Computed values

Crystal & Symmetry & Method & Work function [eV] \\
\hline
tetragonal NbScC$_2$(110) surface & #123 & r2SCAN & 4.32 \\